DFT results

Ga5As4Sb (space group Imm2); PBEsol+D3(BJ) (remark: doubtful: the gap is so narrow that the bands may be crossed or inverted); calculated band gap: 0.08 eV
trigonal Hf4SnS9Se (space group P3m1, No. 156); r²SCAN+D3(BJ); calculated band gap: 0.82 eV
Th(SO4)2·9H2O (space group P21/m); HSE06; calculated band gap: 7.46 eV
monoclinic NbNi2S3 (space group P2_1/m, No. 11); HSE06; calculated band gap: 0.00 eV